{"formula": "CrAsSe", "sg": "P2₁3, cubic", "case": "temp. 600 K", "xc": "DFT (r2SCAN)", "lattice thermal conductivity (kL) [W/m·K]": 9.3, "κL (isotopically pure) [W/m·K]": 9.5, "phonon thermal conductivity for a grain size of 100 nm [W/m·K]": 5.8, "thermal diffusivity of the lattice [mm²/s]": 4.4, "isochoric volumetric heat capacity [MJ/(m³ K)]": 2.12, "specific-heat-weighted anharmonic phonon linewidth in percent of frequency": 0.90}
{"formula": "CuNi2Mn3(PO4)6", "sg": "P1", "xc": "r²SCAN+U", "V/N [Å^3/atom]": 11.5}
{"formula": "LiHg₂InSe₂S₂", "sg": "C2, monoclinic", "case": "(1,1) superlattice", "xc": "DFT (LDA)", "remark": "doubtful: it includes the strain energy of another functional's geometry", "heat of formation [eV atom⁻¹]": -0.56}
{"formula": "Ba₂Ga₆SiGe", "sg": "Aem2, orthorhombic", "case": "(2,2) superlattice", "xc": "PET-MAD-S 1.6 (machine-learned potential)", "heat of formation [eV atom⁻¹]": -0.45}
{"formula": "AgCoO2", "sg": "P63/mmc", "xc": "r²SCAN+U", "energy offset between the first and second valence bands [eV]": 0.00}
{"formula": "chalcopyrite AgGaS₂", "sg": "I4̄2d, tetragonal", "case": "gallium-site cobalt (Co_{Ga})", "xc": "r²SCAN with HSE06 band edges", "0–0 transition energy for electron capture starting from charge state 0 [eV]": 1.36, "reorganization energy for electron capture by the q = 0 defect [eV]": 0.16, "luminescence peak if a centre of charge 0 captures an electron radiatively [eV]": 1.20, "emission FWHM at 300 K for electron capture in charge state 0 [eV]": 0.21}
{"formula": "RbSbBrF₃", "sg": "P1̄, triclinic", "xc": "hybrid DFT (HSE06)", "calculated VBM–CBM gap [eV]": 4.77}
{"formula": "AgMg₂InTe₄", "sg": "I4̄2m, tetragonal", "case": "indium-site tin (Sn_{In})", "xc": "hybrid DFT (HSE06)", "transition level ε(+/0) measured from the VBM [eV]": 1.29, "transition level ε(+/0) measured down from the CBM [eV]": 0.77, "transition level ε(0/-) measured from the VBM [eV]": 1.67, "transition level ε(0/-) measured down from the CBM [eV]": 0.38}
{"formula": "BaPdBr₅", "sg": "C2/c, monoclinic", "xc": "r²SCAN+rVV10", "heat of formation [eV atom⁻¹]": -1.27}
{"formula": "Sr₂ScTaO₆", "sg": "I4/m, tetragonal", "xc": "DFT-PBEsol", "V/N [Å^3/atom]": 12.9}
{"formula": "Bi₂CuO₄", "sg": "P4/ncc, tetragonal", "case": "neutral vacancy on the oxygen sublattice (V_{O}), O-rich limit", "xc": "DFT (r2SCAN)", "formation energy before geometry optimization [eV]": 3.58, "Δμ_tot [μB]": 0.0}
{"formula": "Na₂PaIrO₆", "sg": "C2/m, monoclinic", "xc": "DFT (r2SCAN)", "modulus of the Ir atomic spin moment with SO coupling [μB]": 0.64}
{"formula": "Mg5Ga3", "sg": "I4/mcm", "xc": "DFT (r2SCAN)", "Ga–Ga nearest-neighbor distance [angstrom]": 2.52, "Mg–Ga nearest-neighbor distance [angstrom]": 2.74}
{"formula": "Mg₂VN₃", "sg": "Cmc2₁, orthorhombic", "xc": "hybrid DFT (HSE06)", "calculated VBM–CBM gap [eV]": 3.06}
{"formula": "Sr₂FeRuO₆", "sg": "C2/m, monoclinic", "xc": "hybrid DFT (HSE06)", "max. abs. magnetic moment per Fe atom (within atomic spheres) [μB]": 3.98, "max. abs. magnetic moment per Ru atom (within atomic spheres) [μB]": 1.62, "max. abs. magnetic moment per O atom (within atomic spheres) [μB]": 0.19}
{"formula": "CdSO₄·H₂O", "sg": "P2₁/c, monoclinic", "case": "hole self-trapping", "xc": "DFT (r2SCAN)", "polaron binding energy [eV]": 0.85, "energy level above the valence band maximum [eV]": 2.45, "distortion energy E_dist [eV]": 1.60}
{"formula": "MgInP", "sg": "P3m1, trigonal", "xc": "PET-OMat-S (machine-learned potential)", "incompressibility [GPa]": 38}
{"formula": "La₃CoO", "sg": "Pm3̄m, cubic", "xc": "DFT-PBEsol", "net magnetization [μB per atom]": 0.29}
{"formula": "NaTl₂TiCl₆", "sg": "P1̄, triclinic", "xc": "r²SCAN+U+rVV10", "m*_DOS (electrons) [m0]": 6.3, "effective density of states at the conduction band edge at 300 K [per cm³]": 3.9e+20, "CB1–CB2 separation within the CBM spin channel [eV]": 0.02, "hole effective mass mp* [m0]": 6.9, "m*_DOS,h [m0]": 5.5, "NV (300 K) [per cm³]": 3.2e+20}
{"formula": "YVO₄", "sg": "I4₁/amd, tetragonal", "case": "yttrium-site magnesium (Mg_{Y})", "xc": "r²SCAN with HSE06 band edges", "unpaired electron count at charge +1": 0.00, "unpaired electron count at charge 0": 1, "unpaired electron count at charge -1": 0.00}
{"formula": "TaPd₂/3C-SiC(001) interface", "xc": "DFT (r2SCAN)", "interfacial energy γ [J/m^2]": 1.67}
{"formula": "CuSbS3", "sg": "R-3", "xc": "HSE06+SOC", "equilibrium electron-hole pair density of the undoped crystal at 600 K [per cm³]": 1.3e+16, "equilibrium electron-hole pair density of the undoped crystal at 900 K [per cm³]": 5.2e+17}
{"formula": "CsRbCa2P2", "sg": "P4mm", "xc": "r²SCAN+rVV10", "mean Cs Bader volume [Å3]": 41.4, "mean Rb Bader volume [Å3]": 32.1, "mean Ca Bader volume [Å3]": 15.3, "mean P Bader volume [Å3]": 47.8}
{"formula": "MnCo₄Ga₃", "sg": "Pmmm, orthorhombic", "case": "ε_biax = +0.8% in the (100) plane", "xc": "DFT-PBEsol", "largest Mn–ligand distance in the first coordination shell [angstrom]": 2.850, "out-of-plane strain normal to (100) [%]": -1.089}